Co4Al3Ge in Pmmm by PBEsol+DMFT → γ 31.000 mJ/(mol K²)
TiNbV2N4 in P4/mmm, -2% biaxial strain in the (110) plane by PBEsol+DMFT → γ 41.040 mJ/(mol K²)
InNiO3 in Pnma by PBEsol+DMFT → γ 12.720 mJ/(mol K²)
WMnFeZn in F-43m by PBEsol+DMFT → γ 25.220 mJ/(mol K²)